DFT results

According to r2SCAN, LaRuIn (C2/m) has a field gradient Vzz (La) of 23.9 ×10²¹ V/m², a field gradient's asymmetry (La) of 0.06, a quadrupole coupling size (La) of 119 MHz, a highest NQR line (La) of 25.5 MHz, a field gradient Vzz (Ru) of 16.6 ×10²¹ V/m² and a field gradient's asymmetry (Ru) of 0.69.
At the r2SCAN level, TaNbVW (Pmmm) shows a field gradient Vzz (Ta) of 14.6 ×10²¹ V/m², a field gradient's asymmetry (Ta) of 0.84, a quadrupole coupling size (Ta) of 1117 MHz, a highest NQR line (Ta) of 221 MHz, a field gradient Vzz (Nb) of -6.51 ×10²¹ V/m² and a field gradient's asymmetry (Nb) of 0.46.
At the r2SCAN level, YPd$_{5}$In$_{2}$ (I4/mmm) shows a field gradient Vzz (Y) of -0.69 ×10²¹ V/m², a field gradient's asymmetry (Y) of 0.00, a field gradient Vzz (In) of -6.21 ×10²¹ V/m², a field gradient's asymmetry (In) of 0.00, a quadrupole coupling size (In) of 116 MHz and a highest NQR line (In) of 19.3 MHz.
According to r²SCAN+rVV10, C$_{14}$H$_{18}$MgO (C2/c) has a field gradient Vzz (Mg) of 1.20 ×10²¹ V/m², a field gradient's asymmetry (Mg) of 0.70, a quadrupole coupling size (Mg) of 5.80 MHz, a highest NQR line (Mg) of 1.61 MHz, a field gradient Vzz (O) of -19.7 ×10²¹ V/m² and a field gradient's asymmetry (O) of 0.77.
At the r²SCAN+rVV10 level, Ba$_{2}$AgZrTe$_{5}$ (Cmc2$_{1}$) shows a field gradient Vzz (Ag) of -1.68 ×10²¹ V/m², a field gradient's asymmetry (Ag) of 0.53, a field gradient Vzz (Zr) of -5.03 ×10²¹ V/m², a field gradient's asymmetry (Zr) of 0.13, a quadrupole coupling size (Zr) of 21.4 MHz and a highest NQR line (Zr) of 6.40 MHz.
At the r2SCAN level, RbNbTeO$_{6}$ (Imma) shows a field gradient Vzz (Rb) of 0.45 ×10²¹ V/m², a field gradient's asymmetry (Rb) of 0.76, a quadrupole coupling size (Rb) of 1.45 MHz, a highest NQR line (Rb) of 0.793 MHz, a field gradient Vzz (Nb) of -8.22 ×10²¹ V/m² and a field gradient's asymmetry (Nb) of 0.51.
At the r2SCAN level, ScNbAl$_{2}$ (P4/mmm) shows a field gradient Vzz (Sc) of 2.65 ×10²¹ V/m², a field gradient's asymmetry (Sc) of 0.00, a quadrupole coupling size (Sc) of 14.1 MHz, a highest NQR line (Sc) of 3.02 MHz, a field gradient Vzz (Nb) of 4.55 ×10²¹ V/m² and a field gradient's asymmetry (Nb) of 0.00.
According to r2SCAN, La$_{2}$TiRh$_{4}$As$_{3}$ (P$\bar{4}$m2) has a field gradient Vzz (La) of 3.33 ×10²¹ V/m², a field gradient's asymmetry (La) of 0.50, a quadrupole coupling size (La) of 16.6 MHz, a highest NQR line (La) of 3.46 MHz, a field gradient Vzz (Ti) of 1.78 ×10²¹ V/m² and a field gradient's asymmetry (Ti) of 0.00.
According to r2SCAN, Mo$_{5}$P$_{4}$ (I4/m) has a field gradient Vzz (P) of -5.37 ×10²¹ V/m² and a field gradient's asymmetry (P) of 0.77.
At the r²SCAN+rVV10 level, Ca$_{2}$NiRh (R3m) shows a field gradient Vzz (Ni) of -4.06 ×10²¹ V/m², a field gradient's asymmetry (Ni) of 0.00, a quadrupole coupling size (Ni) of 15.9 MHz, a highest NQR line (Ni) of 7.94 MHz, a field gradient Vzz (Rh) of -0.34 ×10²¹ V/m² and a field gradient's asymmetry (Rh) of 0.00.
At the r²SCAN+U level, EuGe$_{2}$VO$_{7}$ (C2) shows a field gradient Vzz (Ge) of 7.33 ×10²¹ V/m², a field gradient's asymmetry (Ge) of 0.92, a quadrupole coupling size (Ge) of 34.7 MHz, a highest NQR line (Ge) of 5.37 MHz, a field gradient Vzz (V) of -4.80 ×10²¹ V/m² and a field gradient's asymmetry (V) of 0.68.
At the r2SCAN level, La$_{2}$Au$_{4}$InSi$_{3}$ (P$\bar{4}$m2) shows a field gradient Vzz (La) of 6.02 ×10²¹ V/m², a field gradient's asymmetry (La) of 0.56, a quadrupole coupling size (La) of 30.0 MHz, a highest NQR line (La) of 6.22 MHz, a field gradient Vzz (In) of -12.7 ×10²¹ V/m² and a field gradient's asymmetry (In) of 0.00.